cubic antiperovskite Mg3AsN by AFQMC on the volume (with the RPA's size correction) => B_0 (AFQMC) 95.1 GPa, equilibrium volume V_0 from auxiliary-field QMC 14.94 Å^3/atom, ΔV/V (AFQMC − DFT) 0.5 %